Simulation summary

amorphous Ga40Sn33In27 oxide was studied in r2SCAN+rVV10 (remark: a learned potential made the glass), where its harmonic lattice specific heat CV at 500 K equals 0.476 J/g·K and its harmonic lattice specific heat CV at 600 K equals 0.492 J/g·K.
Within r²SCAN, non-crystalline cobalt-tantalum-silicon-phosphorus (73 at.% Co, 12 at.% Ta, 9 at.% Si and 6 at.% P) (remark: a learned potential made the glass; some cells are partly ordered) is found to have a harmonic lattice specific heat CV at 500 K of 0.348 J/g·K and a harmonic lattice specific heat CV at 600 K of 0.351 J/g·K.
Within r²SCAN, non-crystalline cobalt-iron-tantalum (69 at.% Co, 17 at.% Fe and 14 at.% Ta) (remark: a learned potential made the glass; some cells are partly ordered) is found to have a harmonic lattice specific heat CV at 500 K of 0.321 J/g·K and a harmonic lattice specific heat CV at 600 K of 0.323 J/g·K.
Within r2SCAN+rVV10, amorphous Ti39Si37Hf24 oxide (remark: a learned potential made the glass) is found to have a harmonic lattice specific heat CV at 500 K of 0.607 J/g·K and a harmonic lattice specific heat CV at 600 K of 0.637 J/g·K.
Within r2SCAN+rVV10, amorphous Al44Ta39Hf17 oxide (remark: a learned potential made the glass) is found to have a harmonic lattice specific heat CV at 100 K of 0.136 J/g·K, a harmonic lattice specific heat CV at 150 K of 0.211 J/g·K, a harmonic lattice specific heat CV at 200 K of 0.273 J/g·K, a harmonic lattice specific heat CV at 250 K of 0.323 J/g·K, a harmonic lattice specific heat CV at room temperature of 0.361 J/g·K and a harmonic lattice specific heat CV at 400 K of 0.412 J/g·K.
Within r2SCAN+rVV10, glassy arsenic-tellurium (11 at.% As and 89 at.% Te) (remark: a learned potential made the glass) is found to have a harmonic lattice specific heat CV at 500 K of 0.203 J/g·K and a harmonic lattice specific heat CV at 600 K of 0.204 J/g·K.
glassy Al24.3Si14.2O54.7N6.8 was studied in r2SCAN+rVV10 (remark: a learned potential made the glass), where its harmonic lattice specific heat CV at 100 K equals 0.226 J/g·K, its harmonic lattice specific heat CV at 150 K equals 0.392 J/g·K, its harmonic lattice specific heat CV at 200 K equals 0.538 J/g·K, its harmonic lattice specific heat CV at 250 K equals 0.661 J/g·K, its harmonic lattice specific heat CV at room temperature equals 0.761 J/g·K and its harmonic lattice specific heat CV at 400 K equals 0.905 J/g·K.
Within r2SCAN+rVV10, amorphous Ta52Ba19Ti17Nb12 oxide (remark: a learned potential made the glass) is found to have a harmonic lattice specific heat CV at 500 K of 0.399 J/g·K and a harmonic lattice specific heat CV at 600 K of 0.413 J/g·K.